| compound | symmetry | case | method | remark | formation energy with Fermi level at valence band top (charge +2) [eV] | formation energy with Fermi level at valence band top (charge +1) [eV] | formation energy with Fermi level at valence band top (charge 0) [eV] |
|---|---|---|---|---|---|---|---|
| Sr2ZnO3 | Pnma | interstitial Sr, in the growth that favours it most | r2SCAN with HSE06 band edges | further charges may be stable | -0.04 | 4.14 | 8.41 |